DFT results

Formula  Symmetry  Theory  Theoretical bandgap [eV]
Rb4RhGeCl12  P4/mmm  HSE06  1.46